r2SCAN predicts that ScMgNi₄ in #216 has a 11 component of the elastic stiffness tensor in Voigt notation of 227 GPa, a 12 component of the elastic stiffness tensor in Voigt notation of 111 GPa and a 44 component of the elastic stiffness tensor in Voigt notation of 85.5 GPa.
r2SCAN-L gives L12 ZrPt₃ a ΔEf of -1.02 eV per atom. As measured, ZrPt3 (P63/mmc) has a formation enthalpy of -552 kJ/mol (298 K).
r2SCAN+rVV10 gives SnSeS in Pmn21 a ratio of bulk modulus to shear modulus of 1.57, a speed of sound (longitudinal) of 3.45 km/s, a shear sound velocity of 2.03 km/s, an average acoustic velocity of 2.25 km/s, a Debye characteristic temperature of 229 K and a theoretical minimum κL of 0.49 W/(m·K).
r2SCAN+rVV10 gives ordered Cs₀.₂Rb₀.₈I in #166 a shear modulus μ of 5.6 GPa, an elastic modulus (E) of 14.7 GPa, a transverse contraction ratio of 0.30, a calculated density of 3.67 g cm⁻³, a B of 12.3 GPa and a universal anisotropy index A^U of 5.0.